CaTi4S8 [C2/m, monoclinic] by r2SCAN -> principal component of the electric field gradient at the calcium site -2.86 ×10²¹ V/m², EFG asymmetry parameter η at the Ca site 0.13, magnitude of e²qQ/h at the Ca site 2.82 MHz, highest ν_NQR(Ca) 0.603 MHz
Ti2Co3Ga2 [R-3m, rhombohedral] by r2SCAN -> principal component of the electric field gradient at the titanium site 5.58 ×10²¹ V/m², EFG asymmetry parameter η at the Ti site 0.00, magnitude of e²qQ/h at the Ti site 33.3 MHz, highest ν_NQR(Ti) 7.14 MHz, principal component of the electric field gradient at the gallium site -5.34 ×10²¹ V/m², EFG asymmetry parameter η at the Ga site 0.00
CaMg3Ag2 [P6/mmm, hexagonal] by r2SCAN -> principal component of the electric field gradient at the calcium site 0.96 ×10²¹ V/m², EFG asymmetry parameter η at the Ca site 0.00, magnitude of e²qQ/h at the Ca site 0.949 MHz, highest ν_NQR(Ca) 0.203 MHz, principal component of the electric field gradient at the magnesium site 1.60 ×10²¹ V/m², EFG asymmetry parameter η at the Mg site 0.23
double perovskite Ca2FeWO6 [P21/c] by r2SCAN+U -> principal component of the electric field gradient at the tungsten site 6.01 ×10²¹ V/m², EFG asymmetry parameter η at the W site 0.57
Nb2VRu [P4/mmm, tetragonal] by r2SCAN -> principal component of the electric field gradient at the niobium site 2.05 ×10²¹ V/m², EFG asymmetry parameter η at the Nb site 0.33, magnitude of e²qQ/h at the Nb site 15.8 MHz, highest ν_NQR(Nb) 2.61 MHz, principal component of the electric field gradient at the vanadium site -2.12 ×10²¹ V/m², EFG asymmetry parameter η at the V site 0.00
Ba6PdPtAu [P-31c, trigonal] by r2SCAN -> principal component of the electric field gradient at the barium site -6.62 ×10²¹ V/m², EFG asymmetry parameter η at the Ba site 0.89, magnitude of e²qQ/h at the Ba site 37.8 MHz, highest ν_NQR(Ba) 21.2 MHz, principal component of the electric field gradient at the palladium site -0.56 ×10²¹ V/m², EFG asymmetry parameter η at the Pd site 0.00
RbHo(SeO4)2 [P-3, trigonal] by r2SCAN -> principal component of the electric field gradient at the rubidium site 3.00 ×10²¹ V/m², EFG asymmetry parameter η at the Rb site 0.00, magnitude of e²qQ/h at the Rb site 9.69 MHz, highest ν_NQR(Rb) 4.84 MHz, principal component of the electric field gradient at the selenium site -6.72 ×10²¹ V/m², EFG asymmetry parameter η at the Se site 0.00
MgAu2 [Cmcm, orthorhombic] by r2SCAN -> principal component of the electric field gradient at the magnesium site 0.15 ×10²¹ V/m², EFG asymmetry parameter η at the Mg site 0.02, magnitude of e²qQ/h at the Mg site 0.727 MHz, highest ν_NQR(Mg) 0.218 MHz
Eu2H3Br [P-3m1, trigonal] by r2SCAN -> principal component of the electric field gradient at the europium site 8.73 ×10²¹ V/m², EFG asymmetry parameter η at the Eu site 0.00, magnitude of e²qQ/h at the Eu site 191 MHz, highest ν_NQR(Eu) 57.2 MHz, principal component of the electric field gradient at the bromine site 3.45 ×10²¹ V/m², EFG asymmetry parameter η at the Br site 0.00
In2ZrNb2S6 [R32, rhombohedral] by r2SCAN+rVV10 -> principal component of the electric field gradient at the indium site -4.02 ×10²¹ V/m², EFG asymmetry parameter η at the In site 0.00, magnitude of e²qQ/h at the In site 75.1 MHz, highest ν_NQR(In) 12.5 MHz, principal component of the electric field gradient at the zirconium site -1.72 ×10²¹ V/m², EFG asymmetry parameter η at the Zr site 0.00
V6RhSn [Pm-3] by r2SCAN -> principal component of the electric field gradient at the vanadium site 2.15 ×10²¹ V/m², EFG asymmetry parameter η at the V site 0.94, magnitude of e²qQ/h at the V site 2.70 MHz, highest ν_NQR(V) 0.524 MHz, principal component of the electric field gradient at the rhodium site -0.02 ×10²¹ V/m², principal component of the electric field gradient at the tin site 0.32 ×10²¹ V/m²
K4CdP2 [R-3m, rhombohedral] by r2SCAN+rVV10 -> principal component of the electric field gradient at the cadmium site -33.2 ×10²¹ V/m², EFG asymmetry parameter η at the Cd site 0.00, principal component of the electric field gradient at the phosphorus site 4.21 ×10²¹ V/m², EFG asymmetry parameter η at the P site 0.00
MnSc2Se2S2 [Cm, monoclinic] by r2SCAN -> principal component of the electric field gradient at the manganese site -1.98 ×10²¹ V/m², EFG asymmetry parameter η at the Mn site 0.24, magnitude of e²qQ/h at the Mn site 15.8 MHz, highest ν_NQR(Mn) 4.68 MHz
Y4AuTeSe2 [P2/m] by r2SCAN+rVV10 -> principal component of the electric field gradient at the tellurium site 5.31 ×10²¹ V/m², EFG asymmetry parameter η at the Te site 0.14
Ba2CaSbO6 [R-3, rhombohedral] by r2SCAN -> principal component of the electric field gradient at the oxygen site 3.75 ×10²¹ V/m², EFG asymmetry parameter η at the O site 0.01, magnitude of e²qQ/h at the O site 2.32 MHz, highest ν_NQR(O) 0.696 MHz
CaYCuTe2Se [Cmcm] by r2SCAN+rVV10 -> principal component of the electric field gradient at the selenium site 9.49 ×10²¹ V/m², EFG asymmetry parameter η at the Se site 0.87